Simulation summary

With DFT (r2SCAN), we obtain for rhombohedral Zr3O in R32 a vibrational free energy (50 K) of 42 meV/atom, a vibrational free energy (100 K) of 40 meV/atom, a vibrational free energy (200 K) of 26 meV/atom, a vibrational free energy (298 K) of 2 meV/atom, a vibrational free energy (600 K) of -111 meV/atom and a vibrational free energy (1000 K) of -319 meV/atom.
With r2SCAN+rVV10, we obtain for monoclinic MgSrRb2Br6 in P21/c a formation energy of -2.04 eV/atom.